Crystal & Method & Volume of the conventional unit cell (18 atoms) [Å³] \\
\hline
trirutile-type MgTa2O6 & GGA-PBE & 210.8 \\